At the DFT (r2SCAN) level, Ca₃PtAu₂ [Cmmm] shows a convex hull distance ΔE_hull of 40 meV per atom, a cohesion energy of 4.00 eV per atom, a DOS(E_F) of 0.53 per eV per atom, a bare Sommerfeld coefficient of 7.50 mJ/(mol K²), a theoretical density of 8.70 g/cm3 and a formation energy E_f calculated with spin–orbit coupling (SOC) of -0.843 eV per atom.